Se2Te2VW (P3m1) was studied in rVV10, where its unit cell volume equals 142.6 Å³ and its number of atoms in the cell equals 6. Within r2SCAN+rVV10, H48K16LiMgMn6V8 (Fm-3m) is found to have a unit cell volume of 3818 Å³ and a number of atoms in the cell of 320. Within PET-OMat-S (machine-learned potential), ZrTi3Li4 (I4mm) is found to have a volume of the unit cell (16 atoms) of 310.3 Å³ and a volume per atom of 19.40 Å³. AsCaMgPSr (Cmc2_1) was studied in PBEsol, where its volume of the unit cell (Z = 4) equals 497.1 Å³. Within BEEF-vdW, Nb3Se10V (Pm) is found to have a cell volume of 397.0 Å³, a number of formula units Z of 1 and a volume per atom of 28.35 Å³. Within SOGGA, WN (P-62m) is found to have a volume of the unit cell of 64.17 Å³ and a number of formula units Z of 3. R8 Ge was studied in PBE, where its cell volume (hexagonal axes) equals 518.6 Å³ and its number of atoms in the cell equals 24. Within PBEsol, La2FeAlO6 (I4/m) (remark: not the ground state) is found to have a cell volume (Z = 2) of 227.2 Å³. Cr2IrNb3O12 (I41md) was studied in r2SCAN+U, where its unit cell volume equals 795.6 Å³ and its number of formula units Z equals 4. Within PBEsol, Al2SSe2 (Cm) is found to have a unit cell volume (Z = 2) of 234.0 Å³. Mo4TiSe8Te2 (P3m1) was studied in rev-vdW-DF2, where its unit cell volume equals 321.2 Å³ and its number of formula units Z equals 1. Within PBEsol, BMgN2Na (I-4m2) is found to have a volume of the unit cell of 147.8 Å³ and a number of formula units Z of 2. Within r2SCAN, YFe5Ga7 (Imm2) is found to have a unit cell volume (26 atoms) of 379.9 Å³ and a volume per atom of 14.61 Å³. hexagonal close-packed Ta was studied in PET-OMat-S (machine-learned potential), where its unit-cell volume (2 atoms) equals 37.52 Å³. Within PBEsol, AlZr5 (Cmmm) is found to have a unit-cell volume of 252.3 Å³, a number of formula units Z of 2 and a volume per atom of 21.03 Å³. Within r2SCAN, B4Rh3Ru (Pmm2) is found to have a unit cell volume (Z = 1) of 80.96 Å³. InAlO3 (R3m) was studied in r2SCAN, where its volume of the unit cell (hexagonal axes) equals 163.3 Å³, its number of formula units Z equals 3 and its volume per atom equals 10.88 Å³. Within rev-vdW-DF2, BiSbSe2Te (P3m1) is found to have a unit cell volume (5 atoms) of 152.8 Å³. Cs2Rb2SeTe (P4mm) was studied in r2SCAN+rVV10, where its cell volume (6 atoms) equals 297.7 Å³. Within r2SCAN+rVV10, AuF30LiSi4Zn4 (P-1) is found to have a cell volume V of 432.4 Å³ and a number of formula units Z of 1. Within r2SCAN, C3HfTi2 (P-3m1) is found to have a volume of the unit cell of 65.64 Å³ and a number of atoms in the cell of 6. Ga2GeN2SiSr4 (Pm) was studied in r2SCAN, where its volume of the unit cell equals 232.9 Å³, its number of formula units Z equals 1 and its volume per atom equals 23.29 Å³. Nb6PdPt (Pm-3) was studied in HSE06, where its unit-cell volume equals 136.4 Å³ and its number of atoms in the cell equals 8. F3O3Tl3W (R3) was studied in r2SCAN+rVV10, where its volume of the conventional unit cell (hexagonal axes) equals 534.3 Å³, its number of atoms in the cell equals 30 and its volume per atom equals 17.81 Å³. Within r2SCAN+rVV10, TaBF8 (P212121) is found to have a cell volume V of 510.4 Å³ and a number of formula units Z of 4. monoclinic Gd2O3 was studied in r2SCAN+rVV10, where its volume of the unit cell equals 429.3 Å³, its number of formula units Z equals 6 and its volume per atom equals 14.31 Å³. CdF6Tl2V (Fm-3m) was studied in r2SCAN+U, where its cell volume (Z = 4) equals 634.8 Å³ and its volume per atom equals 15.87 Å³. KNaIn2Si2 (P4mm) was studied in GAM, where its unit cell volume equals 161.2 Å³ and its number of formula units Z equals 1. Co2F6Rb (C2/m) was studied in r2SCAN+U, where its cell volume (36 atoms) equals 590.0 Å³ and its volume per atom equals 16.39 Å³. Al2Au2Se3Te (C2) was studied in PET-MAD-S 1.6+D3(BJ) (machine-learned potential), where its volume of the unit cell equals 399.0 Å³, its number of atoms in the cell equals 16 and its volume per atom equals 24.94 Å³. Within PET-OMat-S (machine-learned potential), CoRu3Si4 (Pm) is found to have a volume of the unit cell of 105.6 Å³ and a number of atoms in the cell of 8. Within PBEsol, As8Ga3In5 (Pm) is found to have a volume of the unit cell of 418.3 Å³ and a number of atoms in the cell of 16.